First-principles data

Compound, Space group, Case, Functional, Electron-phonon coupling constant λ
Ti5ON4, "Immm, No. 71", -, linear response in r2SCAN, 1.18
ScZr2, "Immm, No. 71", spin-orbit: if heavy, linear response in r2SCAN, 0.97